DFT results

rSCAN gives SnO in P213 a calculated electronic band gap of 2.44 eV. Experiment gives SnO (P4/nmm) a band gap of 0.7 eV.
HSE06 gives In3MgBa2 in Cm, no. 8 (pressurized to 0.5 GPa) an electronic density of states near the Fermi level (within about 0.2 eV) of 0.413 states/eV per atom.
r2SCAN+rVV10 with HSE06 band edges gives orthorhombic LaYO3(001) covered by cubic MgO(100), lattice match 2 an Ev(MgO) - Ev(LaYO3) of 0.0599 eV and an Ec(MgO) - Ec(LaYO3) of 0.397 eV.
HSE06 predicts that interstitial O (O_i) in corundum-type Nb2Mg4O9 has a charge-state transition level (0/−2) referenced to the VBM of 3.02 eV and a charge-state transition level (0/−2) under the CBM of 2.25 eV.
r2SCAN+rVV10 predicts that C15H17N3O5 in P21, no. 4 has a m*_DOS (electrons) of 11 m_0, a Nc at room temperature of 8.6e+20 cm⁻³, a gap to the next-higher conduction band of 0.00 eV, an effective hole mass of 7.1 m_0, a valence band DOS mass of 8.5 m_0 and a Nv at room temperature of 6.2e+20 cm⁻³.
r2SCAN predicts that ZnPt5Sc6 in Immm, no. 71 has a R at λ = 450 nm of 25 %, a R at λ = 550 nm of 43 %, a R at λ = 633 nm of 60 % and a R at λ = 650 nm of 62 %.
PBE0 predicts that a Cl–N defect pair (Cl_O–N_O) in monoclinic ZrO2 has a binding energy Eb (Cl_O[+1] + N_O[+2] -> (Cl_O-N_O)[+3], energy cost of separating the pair) of 0.30 eV, a binding energy Eb (Cl_O[+1] + N_O[−1] -> (Cl_O-N_O)[0], energy cost of separating the pair) of 0.25 eV and a binding energy Eb (Cl_O[0] + N_O[−1] -> (Cl_O-N_O)[−1], energy cost of separating the pair) of 0.15 eV.
HSE06+SOC predicts that Rb2TeI6 in Fm-3m has an undoped Seebeck coefficient α at 900 K (scattering rate ∝ DOS) of -851 μV/K.
optB86b-vdW predicts that Al4NbZr in F-43m, no. 216 ((001)-plane biaxial strain: +1%) has a calculated electronic band gap of 0.00 eV.
r2SCAN+SOC predicts that holes in Sn3O4 in P42/mbc has a peak thermoelectric power factor per relaxation time at room temperature of 14 ×10¹⁰ W/(m K² s), a peak thermoelectric power factor per relaxation time at 600 K of 29 ×10¹⁰ W/(m K² s) and a peak thermoelectric power factor per relaxation time at 900 K of 37 ×10¹⁰ W/(m K² s).
WC predicts that Mg2STe in P3m1 has an average volume per atom of 27.5 Å3/atom.
r2SCAN with HSE06 band edges gives Si vacancy in Cu8SiSe6 in Pmn21 (in the growth that favours it most) (remark: By its imaginary polar vibration the perfect crystal would distort at 0 K, and these numbers are for the undistorted form) an E_f(q = -4, EF = E_VBM) of 4.54 eV.
r2SCAN+SOC gives InLiSiF6 in P312, no. 149 a VB spin splitting of 1 meV and a CB spin splitting of 1 meV.
r2SCAN+rVV10 shifted to the HSE06 gap predicts that MnBa2S3 in Pnma, no. 62 has a direct-transition absorption onset at α = 1 × 10⁴ cm⁻¹ of 3.29 eV, a calculated E_onset − Eg of 0.51 eV, a direct-transition absorption onset at α = 10 × 10⁴ cm⁻¹ of 3.76 eV, a direct absorption coefficient at 589 nm of 0.00 per μm and a theoretical maximum power conversion efficiency of a 0.5 μm thick solar cell from direct absorption of 2.2 %.
LDA gives VPtGeSi in P4mm, no. 99 an electronic density of states near the Fermi level (within about 0.2 eV) of 0.647 states/eV per atom.
r2SCAN gives Mg2Cd3SeTe4 in I-4m2, no. 119 a frequency of the lowest Γ-point optical mode (negative values denote imaginary frequencies) of 31.04 cm-1, a mean clamped-ion dielectric constant of 6.272 and a polarization-averaged long-wavelength refractive index of 2.504.